DFT results

[HSE06] SrIr2P2 [P3221]: calculated minimum direct band gap = 0.62 eV
[r2SCAN] SiC: 4H-SiC with 2 N and 1 O added, and 1 C and 1 Si removed, in charge state −1, structure fff7bb: E − E_start = -4.16 eV
[r2SCAN] glaserite-type thallium molybdate: density ρ = 6.83 g/cm³, signed distance to the hull of all other phases (positive above) = 9 meV/atom, atomization energy per atom = 4.69 eV per atom
[r2SCAN+rVV10 with independent particles and r2SCAN+rVV10's gap] ZnInGaTe4 [I-4]: ε_∞ (IPA) = 9.55, polarization-dependent absorption edge shift = 0.26 eV
[r2SCAN+rVV10] TlSc2O3Cl3 [P-3m1]: density ρ = 4.84 g/cm³, signed distance to the hull of all other phases (positive above) = 76 meV/atom, atomization energy per atom = 5.10 eV per atom
[LDA] half-Heusler TiPtGe [F-43m], at 6 GPa: cell volume per atom = 16.4 A^3/atom
[PBE] Na2CdPb [F-43m]: density ρ = 5.74 g/cm³, signed distance to the hull of all other phases (positive above) = -9 meV/atom, atomization energy per atom = 1.62 eV per atom, Fermi-level density of states = 0.21 per eV per atom
[GW (G₀W₀@PBE)] ScGaN2 [P-4m2]: calculated E_g = 2.95 eV
[GW (G₀W₀@PBE)] BaTiF6 (barium hexafluorotitanate) [R-3m]: calculated direct band gap = 8.267 eV
[r2SCAN] Ba3SrB8S16 [P422]: cell volume per atom = 21.0 A^3/atom
[PBE] TiMoGe [R3m]: near-Fermi-level density of states (DOS, window half-width ≈ 0.2 eV) = 0.879 states/eV per atom, ⟨v_F⟩ = 1.850 10⁵ m/s
[r2SCAN] MnVN2 [Cmcm]: density ρ = 6.27 g/cm³, atomization energy per atom = 5.25 eV per atom, Fermi-level density of states = 0.241 per eV per atom